Formula & Symmetry & System & Functional & Remark & Seebeck coefficient S at T = 900 K and doping concentration 1e+18 cm⁻³ [uV/K] & Seebeck coefficient S at T = 900 K and doping concentration 1e+19 cm⁻³ [uV/K] & Seebeck coefficient S at T = 900 K and doping concentration 1e+20 cm⁻³ [uV/K] & Seebeck coefficient S at T = 900 K and doping concentration 1e+21 cm⁻³ [uV/K] \\
\hline
stannite CuZn2InS4 & I-42m & holes & r²SCAN + SOC & The undoped crystal's own electrons and holes change the coefficient by 10 μV/K or more up to 10¹⁸ per cm³ at 900 K, and the second set's often at heavier doping and lower temperature too. Those values hang on the gap, and on giving electrons and holes the same relaxation time. r2SCAN usually makes a gap too narrow. HSE06 gives these bands a gap of 2.04 eV & 758 & 588 & 391 & 201 \\